crystal; space group; method; optical dielectric constant calculated with r2SCAN; observed
ordered Ga₁.₅Al₀.₅O₃; P1̄; r2SCAN; 3.55; -
HgCd4Ga2Se8; P2; r2SCAN; 7.05; -
Ba5(BO3)3Br; C2221; r2SCAN; 3.16; -
Ga₂CdSiN₄; I4̄2m; r2SCAN; 5.46; -
Ti₄Li₂O₉; P3̄c1; r2SCAN; 5.36; -
zinc hexafluorostannate; R3̄; r2SCAN; 2.25; -
Tl2ZrTe3; P21/m; r2SCAN; 15.30; -
Nb₂LaKO₇; Amm2; r2SCAN; 4.08; -
Si₂H₂S₃; P4̄2₁c; r2SCAN; 3.84; -
1T-tin diselenide; -; r2SCAN; 9.22; electronic permittivity 9.4 (along c, infrared reflectivity)